formula, space group, theory, result
monoclinic Ir8Ni3, No. 12, DFT (PBEsol), volume of the conventional unit cell 289.2 Å³; number of atoms in the cell 22; volume per atom 13.15 Å³
CsGdZnTe3, Cmcm, PBE0, volume of the unit cell 906.7 Å³; number of atoms in the cell 24
rhombohedral AlIn2N5Y2, No. 166, DFT (PBEsol), volume of the unit cell (hexagonal axes) 372.0 Å³; number of formula units Z 3
rhombohedral C2HfTi2, No. 166, r2SCAN meta-GGA, conventional cell volume (hexagonal axes) 197.2 Å³; number of formula units Z 3
monoclinic Ge3O8Sn, No. 12, DFT-LDA, unit cell volume 235.8 Å³; number of formula units Z 2
trigonal C2Na2Pd, No. 164, r2SCAN meta-GGA, cell volume V (Z = 1) 89.19 Å³
rhombohedral BaO6Sc2Ti, No. 155, DFT (PBE), "unit-cell volume (hexagonal axes, Z = 3) 406.6 Å³"
trigonal Cr4Mo2V3, No. 164, BEEF-vdW, cell volume V 118.0 Å³; number of formula units Z 1
CaAl2ZrO6, P4/mmm, MACE-MPA-0 (machine-learned potential), unit-cell volume (Z = 1) 100.0 Å³
orthorhombic MoTi, No. 65, r2SCAN meta-GGA, unit cell volume (Z = 2) 63.24 Å³
cubic AsCoTe, No. 198, DFT (PBEsol), conventional cell volume (12 atoms) 207.4 Å³
L12 ScAl3, Pm-3m, r2SCAN meta-GGA, cell volume V 68.24 Å³; number of formula units Z 1
orthorhombic GePdZr, No. 36, DFT (PBEsol), cell volume (12 atoms) 207.4 Å³
rhombohedral Ag2CuInY4, No. 166, SOGGA, "volume of the unit cell (hexagonal axes, Z = 3) 546.3 Å³"
LaCuAl4Ge2, R-3m, r2SCAN+SOC, "cell volume (hexagonal axes, 24 atoms) 475.1 Å³"
hexagonal AuPSr, No. 187, DFT (PBEsol), unit cell volume 202.4 Å³; number of atoms in the cell 9
trigonal Pt2SSe5Zr, No. 156, HSE06+D3(BJ), unit cell volume (Z = 1) 182.1 Å³
NiAs-type CuSn, -, r2SCAN+SOC, volume of the conventional unit cell 74.29 Å³; number of formula units Z 2
cubic AgRu, No. 221, AM05, cell volume V 29.94 Å³; number of atoms in the cell 2
monoclinic AuI3Rb, No. 12, HSE06+D3, cell volume V (20 atoms) 766.4 Å³
hexagonal Al3NTi5, No. 193, r2SCAN meta-GGA, volume of the conventional unit cell 269.3 Å³; number of formula units Z 2
Re2S2TeSe, Imm2, r2SCAN meta-GGA, unit cell volume (24 atoms) 488.7 Å³
YPdAs, F-43m, r2SCANh, unit cell volume 254.2 Å³; number of atoms in the cell 12
trigonal Br6GaLiU, No. 163, r2SCAN+U, unit cell volume 591.7 Å³; number of atoms in the cell 18; volume per atom 32.87 Å³
orthorhombic Al2InSb3, No. 44, DFT-LDA, volume of the conventional unit cell 360.1 Å³; number of atoms in the cell 12
tetragonal Al2SnTe, No. 122, HSE06+D3, unit-cell volume 463.5 Å³; number of formula units Z 4
pyrite-type MgSe2, No. 205, WC, unit cell volume 272.6 Å³; number of atoms in the cell 12; volume per atom 22.72 Å³
L12 Ni3Sn, -, MACE-MPA-0 (machine-learned potential), cell volume V 51.57 Å³; number of atoms in the cell 4
orthorhombic GaInSb2, No. 21, DFT (PBEsol), cell volume 595.4 Å³; number of formula units Z 6; volume per atom 24.81 Å³
triclinic Li3O10V7, No. 1, r2SCAN+U, unit cell volume 184.0 Å³; number of atoms in the cell 20
cubic Co2Hf, No. 227, DFT (PBEsol), volume of the conventional unit cell (Z = 8) 308.8 Å³
half-Heusler PtSbTi, -, r2SCAN meta-GGA, unit cell volume (12 atoms) 242.8 Å³